First-principles data

At the r²SCAN+rVV10 level, HfTeSe (P3m1) shows a volume of the unit cell of 84.18 Å³ and a number of formula units Z of 1.
At the r2SCAN level, La2Se3O9 (Cc) shows a cell volume V (56 atoms) of 860.7 Å³.
At the rVV10 level, Bi4Se4IBr3 (Cm) shows a cell volume V of 802.7 Å³ and a number of formula units Z of 2.
At the PET-MAD-S 1.6 (machine-learned potential) level, Al3Ga2PAs4 (Imm2) shows a volume of the conventional unit cell of 447.4 Å³, a number of formula units Z of 2 and a volume per atom of 22.37 Å³.
At the r²SCAN+rVV10 level, Ga2O3 (Pbcn) shows a unit cell volume (Z = 4) of 186.4 Å³ and a volume per atom of 9.318 Å³.
According to PET-MAD-S 1.6 (machine-learned potential), AlYO3 perovskite has a unit cell volume (Z = 4) of 203.7 Å³.
According to r²SCANh, MoMgCaBaO6 (F-43m) has a unit-cell volume of 497.8 Å³, a number of formula units Z of 4 and a volume per atom of 12.44 Å³.
According to PBE, TaNbSi2 (P4/mmm) has a cell volume V of 68.32 Å³ and a number of formula units Z of 1.